1. MgTiN2 (Pnma): r²SCAN ωLO,max 825 1/cm
2. Ti6SnSb (Amm2): r²SCAN calculated density 6.14 g/cc
3. rhombohedral indium monoselenide, +1.5% uniaxial strain along [1-100]: rev-vdW-DF2 volume 30.1 Å³ per atom
4. amorphous HfO2/crystalline Zr3ScC4 interface, with 7 O/nm² at the interface: r²SCAN (remark: a learned potential made the glass; this method failed its lab check) WF_eff 4.073 eV
5. La4Zn2S (#12): r²SCAN g(EF) 0.80 per eV per atom
6. TlRuSbO6 (#149): r²SCAN total magnetic moment per atom 0.23 μB/atom
7. BaCa(BO3)F (barium calcium fluoroborate) (#8), mobile electrons: HSE06 + spin-orbit coupling maximum S²σ/τ at 300 K 3.0 ×10¹⁰ W/(m K² s), maximum S²σ/τ at 600 K 8.3 ×10¹⁰ W/(m K² s), maximum S²σ/τ at 900 K 14 ×10¹⁰ W/(m K² s)
8. Ca2Sn3O8 (#12): r²SCAN ωLO,max 661 1/cm
9. HgCdS2 (#8): r²SCAN average Cd-site bond length (4 nearest neighbors) 2.545 Å
10. GeI2 (germanium diiodide) (#166): r2SCAN+rVV10 pressure coefficient of the band gap dE_g/dP -67.0 meV/GPa, calculated band gap volume deformation potential 1.15 eV, calculated volume deformation potential of the minimum direct band gap 2.41 eV, modulus of hydrostatic compression 17.2 GPa
11. double perovskite Sr2CdTeO6, mobile electrons: r2SCAN + spin-orbit coupling thermopower at 900 K for a doping level of 1e+18 cm⁻³ -524 uV/K, thermopower at 900 K for a doping level of 1e+19 cm⁻³ -328 uV/K, thermopower at 900 K for a doping level of 1e+20 cm⁻³ -148 uV/K
12. Nb2WMn (#123): r²SCAN calculated density 10.8 g/cc
13. In2GaCl3 (#2): r2SCAN+rVV10 hole effective mass at 5° from [1−1−1] 0.22 mₑ, effective mass of holes at 20° to the bc-plane normal 0.41 mₑ, effective hole mass mh parallel to [01−1] 1.7 mₑ
14. Zn2ZrGe2 (#63), (001) slab, 9.5 Å film: GGA-PBEsol surface energy σ 1.39 J m-2
15. La2Pd3Ga (Fmmm): r²SCAN principal EFG component Vzz at the Ga site 11.8 ×10²¹ V/m², ηQ(Ga) 0.12, magnitude of the Ga quadrupole coupling constant 48.9 MHz, highest pure quadrupole resonance frequency of gallium 24.5 MHz
16. a-InGaZnO4, C at an interstitial site, average over sites: HSE (remark: this method missed its lab check; a learned potential made the glass; only 3 of 6 sites gave a value) vertical charge transition level above the VBM, charge -2 to -1 2.09 eV, vertical charge transition level below the CBM, charge -2 to -1 0.61 eV